Calculated properties

crystal, space group, case, method, remark, result, experimental value
Ba3CaRu2O9(01-11) surface, "P-3m1, #164", "CaRu2O6 termination above O and, on the other side, O termination above Ba3O", DFT-r2SCAN, -, avg. surface energy γs 1.13 J m-2; energy of filled surface states above the top of the valence band 0.51 eV; average tensile surface stress (τ11 + τ22)/2 1.7 N/m, -
Rh2CuGe, "Fm-3m, #225", -, DFT-r2SCAN, -, modulus of rigidity 78.2 GPa; elastic modulus 210 GPa; Poisson's ratio 0.34; ρ_calc 10.9 g/cc; bulk modulus of elasticity 226 GPa; universal anisotropy 0.27, -
R-3m BaSiF6(11-20) on R-3m RbErO2(0001), -, -, r²SCAN+rVV10 with HSE06 band edges, 4f levels left out, hole barrier from BaSiF6 into RbErO2 -8.33 eV; electron barrier from RbErO2 into BaSiF6 -3.10 eV, -
Ba3GaAs3, Pnma, -, r²SCAN+rVV10, -, hole mass along the b-axis 0.36 m0; hole effective mass along the c axis 1.4 m0; hole effective mass along a 4.1 m0, -
TlV(SeO4)2, "C2/m, #12", -, DFT-r2SCAN, -, E above hull 122 meV/atom; energy of cohesion 4.05 eV/atom; ρ_calc 4.79 g/cc; energy of formation including the spin-orbit interaction -1.150 eV/atom, -
CsCl-type TaRu, -, -, DFT-r2SCAN, -, Ta–Ru nearest-neighbor distance 2.74 Å, -
YMo2SbO9, "C2/c, #15", -, "an optimally tuned hybrid (PBE-based, with a spin-orbit correction)", -, "offset of the lowest direct gap above the band gap, calculated with the optimally tuned hybrid 0.04 eV", -
CuAlTe2 (110) covered by ScAlN2 (110) [wurtzite (10-10)], -, -, r²SCAN+rVV10 with HSE06 band edges, -, hole barrier from ScAlN2 into CuAlTe2 -1.75 eV; electron barrier from CuAlTe2 into ScAlN2 0.347 eV, -
Y4Fe3IrSi4, "P-4m2, #115", -, DFT-r2SCAN, -, Si 3p orbital occupancy per atom 3.1; EF-referenced center of mass of the occupied Si 3p partial DOS -3.26 eV, -
Y2O2Se, "P-3m1, #164", +3.6% isotropic strain within the (0001) plane, DFT-r2SCAN, -, mean atomic volume 18.1 A^3/atom, -
MnCr2VTe6, "P-31m, #162", -, DFT-r2SCAN, -, mean atomic volume 25.3 A^3/atom, -
Al2GeO4, Ama2, -, DFT-HSE06, -, calculated bandgap energy 5.32 eV, -
Rb2Sn(OH)6, "R-3, #148", -, DFT-r2SCAN, -, electron effective mass m* 0.43 m0, -
HfTiAg, "P4/nmm, #129", -, DFT-HSE06, -, minimum optical phonon frequency ω_min at the Γ point (imaginary modes negative) 73.55 1/cm, -
C4H5N3S, "P-1, #2", -, rVV10, -, electron effective mass m* 1.92 m0, -
WRu3, P-6m2, -, PBEsol + spin-orbit coupling, -, superconducting gap Δ 1.0 meV; relative variation of the superconducting energy gap Δ 27 %; London penetration length 38 nm; coherence length in the superconducting state 56 nm; phonon-enhanced Sommerfeld coefficient 18 mJ/(K² mol of formula units); DOS at EF summed over both spin channels 1.06 per eV per atom, -
NiO (100) deposited on ZnGa2O4 (100), -, -, r²SCAN+rVV10, -, work of separation W_sep 1.36 J m-2; shortest interatomic distance across the interface 1.92 Å; dipole-induced potential shift at the interface -0.828 eV, -
HfSnS2Se2, "C2/m, #12", -, DFT-HSE06, -, calculated minimum direct band gap 1.261 eV, -
Nb4W3Mo4, "C2/m, #12", -, DFT-r2SCAN, -, N(EF) with SOC 0.45 per eV per atom, -
La12Y3In, "P4/mmm, #123", -, DFT-r2SCAN, -, elastic tensor component C11 43.5 GPa; elastic tensor component C12 20.0 GPa; elastic tensor component C13 20.5 GPa; elastic tensor component C33 46.8 GPa; elastic tensor component C44 26.7 GPa; elastic tensor component C66 28.2 GPa, -
KNaPdCl6, "P312, #149", -, r²SCAN+rVV10, -, electron effective mass m* 6.00 m0, -
CdIn2S2Se2, C2, -, DFT-PBEsol, -, calculated widest band gap in the vicinity of the Fermi level 1.080 eV; calculated E_gap (HOMO-LUMO) 1.080 eV, CdIn2S2Se2 (phase not stated): band gap 1.95 eV (298 K)
Sr3Zn4Ge4(100) surface, "Immm, #71", Sr3Zn4Ge4 termination above Sr3Zn4Ge4, DFT-r2SCAN, -, "surface relaxation Δz of the outer Zn atoms (relative to the slab center, outward positive) 0.01 Å", -
MgTi5Pd6, "Immm, #71", -, DFT-r2SCAN, -, ρ_calc 8.05 g/cc, -